{"formula": "BaRuZnGe2", "sg": "#119", "xc": "PBEsol+DMFT", "electronic specific-heat coefficient γ [mJ/(mol K²)]": 7.400}
{"formula": "Nb2Fe7", "sg": "#12", "case": "lattice fixed to that of Hf2Fe7", "xc": "PBEsol+DMFT", "electronic specific-heat coefficient γ [mJ/(mol K²)]": 134.46}
{"formula": "IrPdSi", "sg": "F-43m", "xc": "PBEsol+DMFT", "remark": "doubtful: differences from other cells or methods may come from unequal k-meshes, smearings or other settings", "electronic specific-heat coefficient γ [mJ/(mol K²)]": 2.622}
{"formula": "Mo3Co3Ni2", "sg": "Pmm2", "xc": "PBEsol+DMFT", "electronic specific-heat coefficient γ [mJ/(mol K²)]": 71.792}
{"formula": "Ru2PtAl3", "sg": "#65", "xc": "PBEsol+DMFT", "electronic specific-heat coefficient γ [mJ/(mol K²)]": 3.198}
{"formula": "Ru3Ni2Cu", "sg": "#99", "case": "lattice fixed to that of Co3Ni2Cu", "xc": "PBEsol+DMFT", "electronic specific-heat coefficient γ [mJ/(mol K²)]": 18.768}
{"formula": "RhCo3", "sg": "#221", "xc": "PBEsol+DMFT", "electronic specific-heat coefficient γ [mJ/(mol K²)]": 46.92}
{"formula": "Cr2CSn", "sg": "P63/mmc", "xc": "PBEsol+DMFT", "electronic specific-heat coefficient γ [mJ/(mol K²)]": 24.484}
{"formula": "NbWAl", "sg": "#74", "xc": "PBEsol+DMFT", "electronic specific-heat coefficient γ [mJ/(mol K²)]": 4.785}
{"formula": "Nb2WSi4Ge2", "sg": "#5", "xc": "PBEsol+DMFT", "electronic specific-heat coefficient γ [mJ/(mol K²)]": 6.867}
{"formula": "anti-CdI2-type dititanium oxide (Ti2O)", "xc": "PBEsol+DMFT", "electronic specific-heat coefficient γ [mJ/(mol K²)]": 2.940}
{"formula": "TiCoNi2Al2", "sg": "Cmmm", "case": "(010) surface, 6.2 Å film", "xc": "PBEsol+DMFT", "electronic specific-heat coefficient γ [mJ/(mol K²)]": 10.446}
{"formula": "La2Ni2Al", "sg": "#71", "xc": "PBEsol+DMFT", "electronic specific-heat coefficient γ [mJ/(mol K²)]": 10.985}
{"formula": "TiMnIrSn", "sg": "#216", "xc": "PBEsol+DMFT", "electronic specific-heat coefficient γ [mJ/(mol K²)]": 0.712}
{"formula": "NbSn2S3Te2Se", "sg": "#8", "xc": "PBEsol+DMFT", "electronic specific-heat coefficient γ [mJ/(mol K²)]": 9.243}
{"formula": "NbVFe", "sg": "#123", "case": "m/n superlattice, m = 1, n = 1", "xc": "PBEsol+DMFT", "electronic specific-heat coefficient γ [mJ/(mol K²)]": 19.683}
{"formula": "Ni4AuIn3", "sg": "#123", "xc": "PBEsol+DMFT", "electronic specific-heat coefficient γ [mJ/(mol K²)]": 12.112}
{"formula": "TiZr5C6", "sg": "C2/m", "xc": "PBEsol+DMFT", "electronic specific-heat coefficient γ [mJ/(mol K²)]": 3.89}
{"formula": "PdPt2NiGe2", "sg": "P3m1", "case": "(11-20) surface, 4.0 Å film", "xc": "PBEsol+DMFT", "electronic specific-heat coefficient γ [mJ/(mol K²)]": 8.580}
{"formula": "HfRhGe", "sg": "#189", "xc": "PBEsol+DMFT", "electronic specific-heat coefficient γ [mJ/(mol K²)]": 4.851}
{"formula": "NbBSe", "sg": "#166", "case": "-0.75% axial strain in the [1-100] direction", "xc": "PBEsol+DMFT", "electronic specific-heat coefficient γ [mJ/(mol K²)]": 1.779}
{"formula": "Hf3Mn2Ag", "sg": "#123", "xc": "PBEsol+DMFT", "electronic specific-heat coefficient γ [mJ/(mol K²)]": 16.518}
{"formula": "CaRh2B2", "sg": "#70", "xc": "PBEsol+DMFT", "electronic specific-heat coefficient γ [mJ/(mol K²)]": 2.190}
{"formula": "LaTiPt2Zn", "sg": "#119", "xc": "PBEsol+DMFT", "electronic specific-heat coefficient γ [mJ/(mol K²)]": 16.780}